Calculated properties

amorphous Hf0.77Al0.15Zr0.08O1.925
functional: r2SCAN+rVV10
remark: a learned potential made the glass
electronic contribution to the dielectric constant: 4.25
total static dielectric constant: 20.3

amorphous Si69Al16Ti15 oxide
functional: r2SCAN+rVV10
remark: a learned potential made the glass
electronic contribution to the dielectric constant: 2.44
total static dielectric constant: 5.27

amorphous Hf48Y25La18Al9 oxide
functional: r2SCAN+rVV10
remark: a learned potential made the glass
electronic contribution to the dielectric constant: 4.13
total static dielectric constant: 21.2

amorphous La0.47Al0.28Hf0.25O1.625
functional: r2SCAN+rVV10
remark: a learned potential made the glass
electronic contribution to the dielectric constant: 3.84
total static dielectric constant: 19.4

amorphous SiZrOxNy (Si:Zr = 91:9, O:N = 61:39)
functional: r2SCAN+rVV10
remark: a learned potential made the glass
electronic contribution to the dielectric constant: 3.08
total static dielectric constant: 6.46

amorphous Si78Zr22 oxynitride with 21% N
functional: r2SCAN+rVV10
remark: a learned potential made the glass
electronic contribution to the dielectric constant: 3.10
total static dielectric constant: 7.85

amorphous As30Se20Si24Te26
functional: r2SCAN+rVV10
remark: a learned potential made the glass
electronic contribution to the dielectric constant: 8.88
total static dielectric constant: 11.7

amorphous In0.77Zn0.23O1.38
functional: r2SCAN+rVV10
remark: a learned potential made the glass
electronic contribution to the dielectric constant: 4.54
total static dielectric constant: 16.0